{"formula": "Pb2TeCl2", "sg": "R-3m", "xc": "optB88-vdW", "unit-cell volume (hexagonal axes) [Å³]": 500.0, "number of atoms in the cell": 15}
{"formula": "FrRuF6", "sg": "No. 166", "xc": "HSE06 hybrid DFT", "unit-cell volume (hexagonal axes, 24 atoms) [Å³]": 490.0}
{"formula": "TiNbCr4", "sg": "F-43m", "xc": "DFT (PBEsol)", "unit-cell volume (Z = 4) [Å³]": 317.7, "volume per atom [Å³]": 13.24}
{"formula": "SrGa2In2", "sg": "Imm2", "xc": "DFT (PBE)", "unit-cell volume (Z = 2) [Å³]": 261.4}